DFT results

[r2SCAN+rVV10] Ba₂TaO₄ (I4/mmm): shear modulus = 19.9 GPa, Young's modulus (Y) = 50.9 GPa, ν = 0.28, ρ = 5.76 g/cm3, bulk modulus (K) = 22.5 GPa, universal anisotropic index = 48